DFT results

Calculations on CaInBi2 (space group P4/mmm) with r2SCAN+rVV10 yield a convex hull distance ΔE_hull of 64 meV per atom, an E_coh of 2.94 eV atom⁻¹, a density of states at the Fermi level of 0.40 per eV per atom, a band-structure Sommerfeld coefficient γ_band of 3.72 mJ/(mol K²), a density of 8.24 g/cc and a DFT+SOC formation energy of -0.460 eV atom⁻¹. With DFT-r2SCAN, we obtain for Pt3Sn2Bi (space group Cmcm) a convex hull distance ΔE_hull of 18 meV per atom, an E_coh of 4.79 eV atom⁻¹, a density of states at the Fermi level of 0.39 per eV per atom, a band-structure Sommerfeld coefficient γ_band of 5.46 mJ/(mol K²), a density of 13.48 g/cc and a DFT+SOC formation energy of -0.415 eV atom⁻¹. With DFT-r2SCAN, we obtain for Sc3Cu2Ga3 (space group Cmcm) a convex hull distance ΔE_hull of 17 meV per atom, an E_coh of 4.12 eV atom⁻¹, a density of states at the Fermi level of 0.46 per eV per atom, a band-structure Sommerfeld coefficient γ_band of 8.72 mJ/(mol K²) and a density of 5.66 g/cc. Calculations on Ca2Rh5Ga2Ge (space group P4/mbm) with DFT-r2SCAN yield a convex hull distance ΔE_hull of 63 meV per atom, an E_coh of 4.74 eV atom⁻¹, a density of states at the Fermi level of 0.24 per eV per atom, a band-structure Sommerfeld coefficient γ_band of 5.8 mJ/(mol K²) and a density of 8.24 g/cc. With DFT-r2SCAN, we obtain for Nb8RhSi2Sb4 (space group I-42m) a convex hull distance ΔE_hull of 18 meV per atom, an E_coh of 5.64 eV atom⁻¹, a density of states at the Fermi level of 0.52 per eV per atom, a band-structure Sommerfeld coefficient γ_band of 18.3 mJ/(mol K²), a density of 8.48 g/cc and a DFT+SOC formation energy of -0.542 eV atom⁻¹. With DFT-r2SCAN, we obtain for Mg4MnRh5 (space group P4/mmm) a convex hull distance ΔE_hull of 6 meV per atom, an E_coh of 4.19 eV atom⁻¹, a density of states at the Fermi level of 0.49 per eV per atom, a band-structure Sommerfeld coefficient γ_band of 11.6 mJ/(mol K²) and a density of 7.61 g/cc. Calculations on OsOCl4 (space group I4/m) with r2SCAN+rVV10 yield a convex hull distance ΔE_hull of 0.0 meV per atom, an E_coh of 3.51 eV atom⁻¹, a density of states at the Fermi level of 0.11 per eV per atom, a band-structure Sommerfeld coefficient γ_band of 1.56 mJ/(mol K²), a density of 4.46 g/cc and a DFT+SOC formation energy of -0.734 eV atom⁻¹. Calculations on La4Pd2Cu5 (space group P2/m) with DFT-r2SCAN yield a convex hull distance ΔE_hull of 111 meV per atom, an E_coh of 4.25 eV atom⁻¹, a density of states at the Fermi level of 0.63 per eV per atom, a band-structure Sommerfeld coefficient γ_band of 16.4 mJ/(mol K²) and a density of 7.36 g/cc. Calculations on Y4IrGe3 (space group Pmm2) with DFT-r2SCAN yield a convex hull distance ΔE_hull of 64 meV per atom, an E_coh of 5.35 eV atom⁻¹, a density of states at the Fermi level of 0.62 per eV per atom, a band-structure Sommerfeld coefficient γ_band of 11.76 mJ/(mol K²), a density of 7.05 g/cc and a DFT+SOC formation energy of -0.940 eV atom⁻¹. With DFT-r2SCAN, we obtain for Cu2Au6Al (space group Fmmm) a convex hull distance ΔE_hull of 0.0 meV per atom, an E_coh of 3.70 eV atom⁻¹, a density of states at the Fermi level of 0.28 per eV per atom, a band-structure Sommerfeld coefficient γ_band of 6.03 mJ/(mol K²), a density of 15.55 g/cc and a DFT+SOC formation energy of -0.160 eV atom⁻¹. With DFT-r2SCAN, we obtain for YCoCuSi2 (space group I-4m2) a convex hull distance ΔE_hull of 44 meV per atom, an E_coh of 5.07 eV atom⁻¹, a density of states at the Fermi level of 0.32 per eV per atom, a band-structure Sommerfeld coefficient γ_band of 3.70 mJ/(mol K²) and a density of 5.83 g/cc. Calculations on Fe2P3S (space group Pm) with DFT-r2SCAN yield a convex hull distance ΔE_hull of 44 meV per atom, an E_coh of 4.16 eV atom⁻¹, a density of states at the Fermi level of 0.18 per eV per atom, a band-structure Sommerfeld coefficient γ_band of 2.58 mJ/(mol K²) and a density of 5.03 g/cc.